First-principles data

CIF3 (Cmce)
functional: r²SCAN+rVV10
magnetic moment: 0.00 μB per formula unit

Pd3GdP (No. 129)
functional: r2SCAN meta-GGA
remark: the magnetic order is undecided
total magnetic moment: 7.13 μB per formula unit

purple gold (AuAl2)
functional: r2SCAN meta-GGA
total magnetic moment: 0.00 μB/formula unit

xenotime YPO4 (I41/amd)
functional: r2SCAN meta-GGA
magnetic moment: 0.00 μB per formula unit

FeCaO2Cl (No. 12)
functional: DFT (PBEsol)
remark: not the ground state
total spin moment: 3.87 μB per formula unit

In2Zn15P12 (No. 22)
functional: r2SCAN meta-GGA
magnetic moment per formula unit: 0.00 μB

Fe6LiGe6 (No. 191)
functional: r2SCAN meta-GGA
total magnetic moment: 0.00 μB/formula unit

Cr4Mn3LaO12 (No. 204)
functional: r²SCAN+U
total magnetic moment per formula unit: 0.00 μB

CoLa3Si3 (No. 2)
functional: r2SCAN meta-GGA
total spin moment per formula unit: 0.00 μB

GeNb3N4 (No. 166)
functional: r2SCAN meta-GGA
magnetic moment: 0.00 μB/formula unit

NbTi4Se8 (No. 164)
functional: r2SCAN meta-GGA
magnetic moment per formula unit: 2.75 μB

tetragonal molybdenum(IV) oxide
functional: r²SCAN+U+rVV10
magnetic moment: 2.00 μB per formula unit

CsMgF3 (P63/mmc)
functional: r2SCAN meta-GGA
net moment m per formula unit: 0.00 μ_B

TiTa3C4 (Pm-3m)
functional: r2SCAN meta-GGA
net moment: 0.00 μB/formula unit

MoZn7 (Fm-3m)
functional: r2SCAN meta-GGA
total magnetic moment per formula unit: 0.00 μB

cubic TaSrO3
functional: r²SCAN+rVV10
magnetic moment per formula unit: 0.00 μB

Mn2ZrSe4 (P-1)
functional: DFT (PBEsol)
remark: another spin order may be lower
total magnetic moment: 7.81 μB per formula unit

Hf3TeSe2 (No. 189)
functional: r²SCAN+rVV10
total magnetic moment: 0.00 μB per formula unit

Ti2AgLaO6 (No. 146)
functional: r2SCAN meta-GGA
magnetic moment: 0.00 μB per formula unit

Li2TiO3 (Imm2)
functional: r2SCAN meta-GGA
total magnetic moment: 0.00 μB/formula unit

CsTi2P3O12 (No. 167)
functional: HSE06 hybrid DFT
net moment per formula unit: 0.00 μB

YCs3I6 (No. 148)
functional: r²SCAN+rVV10
net magnetic moment: 0.00 μB per formula unit

Sn2FeCa (No. 63)
functional: r2SCAN meta-GGA
magnetic moment per formula unit: 0.00 μB

MnFeTi2O6 (R3)
functional: vdW-DF2
remark: not the ground state
magnetic moment: 9.0 μB per formula unit